First-principles data

crystal	space group	system	method	remark	result
YCo3O6	C2/m	Y on Co's site, site 4h at 0 0.17 0.5	r²SCAN with HSE06 band edges	further charges may be stable	unpaired electrons (charge 0) 0.00; unpaired electrons (charge -1) 1; unpaired electrons (charge -2) 2
Zn2SeS	P3m1	Zn vacancy, site 1a at 0 0 0	r²SCAN with HSE06 band edges	-	unpaired electrons (charge -1) 1; unpaired electrons (charge -2) 0.00
alphaII-vanadyl phosphate	-	O-site S (S<sub>O</sub>), 2c position, (x, y, z) = (0.25, 0.25, 0.75)	r²SCAN+rVV10 with HSE06 band edges	-	unpaired electrons (charge +4) 0.00; unpaired electrons (charge +3) 1; unpaired electrons (charge 0) 0.00
BaSiP<sub>2</sub>O<sub>8</sub>	C2/m	Ba-site K (KBa)	r²SCAN with HSE06 band edges	further charges may be stable	unpaired electrons (charge 0) 1; unpaired electrons (charge -1) 0.00
Cu2GaBS4	I-4	Mg on Ga's site	r²SCAN with HSE06 band edges	-	unpaired electrons (charge 0) 1; unpaired electrons (charge -1) 0.00
BaSiN2	Cmce	interstitial Ba	r²SCAN with HSE06 band edges	further charges may be stable	unpaired electrons (charge +2) 0.00; unpaired electrons (charge +1) 1; unpaired electrons (charge 0) 2
lithium borohydride monoammoniate	Pnma	N-site C (CN)	r²SCAN+rVV10 with HSE06 band edges	-	unpaired electrons (charge +1) 0.00; unpaired electrons (charge 0) 1; unpaired electrons (charge -1) 0.00
Ba2MgAs2	Cmc21	Co on Mg's site	r²SCAN+rVV10 with HSE06 band edges	-	unpaired electrons (charge +1) 4; unpaired electrons (charge 0) 3; unpaired electrons (charge -1) 2
bixbyite In2O3	Ia-3	interstitial F	r²SCAN with HSE06 band edges	further charges may be stable	unpaired electrons (charge 0) 1; unpaired electrons (charge -1) 0.00
ilmenite-type MgGeO3	R-3	N on O's site	r²SCAN with HSE06 band edges	further charges may be stable	unpaired electrons (charge +3) 0.00; unpaired electrons (charge +2) 1; unpaired electrons (charge 0) 1; unpaired electrons (charge -1) 0.00
Cd3ZnTe4	I-42m	Te on Zn's site	r²SCAN+rVV10 with HSE06 band edges	further charges may be stable	unpaired electrons (charge +2) 0.00; unpaired electrons (charge +1) 1; unpaired electrons (charge 0) 0.00; unpaired electrons (charge -2) 0.00
3R-tungsten diselenide	R3m	Se-site Br (BrSe), 3a position with (x, y, z) = (0, 0, 0.42)	r²SCAN+rVV10 with HSE06 band edges	-	unpaired electrons (charge +1) 0.00; unpaired electrons (charge 0) 1
scheelite yttrium niobate	-	Nb-site W (WNb)	r²SCAN with HSE06 band edges	-	unpaired electrons (charge +1) 0.00; unpaired electrons (charge 0) 1
Rb<sub>3</sub>GePSe<sub>7</sub>	P-1	Se-site Br (BrSe), site multiplicity 2, Wyckoff letter i, coordinates 0.47, 0.48, 0.7	r²SCAN+rVV10 with HSE06 band edges	-	unpaired electrons (charge +1) 0.00; unpaired electrons (charge 0) 1; unpaired electrons (charge -1) 0.00
barium germanate	P2<sub>1</sub>2<sub>1</sub>2<sub>1</sub>	Ba interstitial (Ba<sub>i</sub>)	r²SCAN with HSE06 band edges	further charges may be stable	unpaired electrons (charge +2) 0.00; unpaired electrons (charge +1) 1
MgCaBaAsP	Cmc2<sub>1</sub>	Mg vacancy (VMg)	r²SCAN+rVV10 with HSE06 band edges	further charges may be stable	unpaired electrons (charge +4) 0.00; unpaired electrons (charge +3) 1; unpaired electrons (charge -2) 0.00
PdRb<sub>2</sub>F<sub>6</sub>	Fm-3m	F interstitial (F<sub>i</sub>)	r²SCAN with HSE06 band edges	-	unpaired electrons (charge 0) 1; unpaired electrons (charge -1) 0.00
scheelite-type yttrium orthovanadate	-	Y-site Zr (Zr<sub>Y</sub>)	r²SCAN with HSE06 band edges	further charges may be stable	unpaired electrons (charge +1) 0.00; unpaired electrons (charge 0) 1
Ag<sub>5</sub>LaBa<sub>2</sub>S<sub>6</sub>	C2/m	La-site Zr (ZrLa)	r²SCAN with HSE06 band edges	further charges may be stable	unpaired electrons (charge +1) 0.00; unpaired electrons (charge 0) 1
ZrMg<sub>4</sub>N<sub>4</sub>	P-1	N-site C (CN), site multiplicity 2, Wyckoff letter i, coordinates 0.5, 0.8, 0.9	r²SCAN with HSE06 band edges	-	unpaired electrons (charge +1) 2; unpaired electrons (charge 0) 1; unpaired electrons (charge -1) 0.00
double perovskite Ba2YSbO6	Fm-3m	Ba vacancy	r²SCAN with HSE06 band edges	further charges may be stable	unpaired electrons (charge -1) 1; unpaired electrons (charge -2) 0.00
scheelite-type yttrium tantalate	-	Ta-site W (WTa)	r²SCAN with HSE06 band edges	-	unpaired electrons (charge +1) 0.00; unpaired electrons (charge 0) 1; unpaired electrons (charge -1) 2
rubidium lithium molybdate	Cc	O interstitial (O<sub>i</sub>)	r²SCAN with HSE06 band edges	-	unpaired electrons (charge +1) 1; unpaired electrons (charge 0) 0.00; unpaired electrons (charge -1) 1; unpaired electrons (charge -2) 0.00
IrRhTi<sub>2</sub>As<sub>2</sub>	Pm	As-site S (SAs), Wyck. 1b, frac. coords. 0.12 0.5 0.88	r²SCAN with HSE06 band edges	further charges may be stable	unpaired electrons (charge +1) 0.00; unpaired electrons (charge 0) 1
Li8PbO6	R-3	Pb vacancy	r²SCAN with HSE06 band edges	further charges may be stable	unpaired electrons (charge -2) 2; unpaired electrons (charge -3) 1; unpaired electrons (charge -4) 0.00
Ga<sub>2</sub>MgGeN<sub>4</sub>	I-42m	Ge-site Al (AlGe)	r²SCAN with HSE06 band edges	further charges may be stable	unpaired electrons (charge 0) 1; unpaired electrons (charge -1) 0.00
chalcopyrite magnesium germanium phosphide	-	Ge on the Mg site (GeMg)	r²SCAN with HSE06 band edges	-	unpaired electrons (charge +2) 0.00; unpaired electrons (charge +1) 1; unpaired electrons (charge 0) 0.00
AlZnPSe	R3m	Al-site Si (SiAl)	r²SCAN with HSE06 band edges	-	unpaired electrons (charge +1) 0.00; unpaired electrons (charge 0) 1; unpaired electrons (charge -1) 0.00
InAgTeS	Cc	S vacancy (VS)	r²SCAN+rVV10 with HSE06 band edges	-	unpaired electrons (charge 0) 0.00; unpaired electrons (charge -1) 1
monoclinic zirconia	P2<sub>1</sub>/c	W in an interstitial position (W<sub>i</sub>)	r²SCAN with HSE06 band edges	further charges may be stable	unpaired electrons (charge 0) 0.00
monoclinic hafnium oxide	P2<sub>1</sub>/c	O-site F (FO), 4e (0.43, 0.17, 0.66)	r²SCAN with HSE06 band edges	-	unpaired electrons (charge +1) 0.00; unpaired electrons (charge 0) 1; unpaired electrons (charge -1) 0.00
Mg2SnGeN4	Pmn21	Al on Ge's site	r²SCAN with HSE06 band edges	further charges may be stable	unpaired electrons (charge 0) 1; unpaired electrons (charge -1) 0.00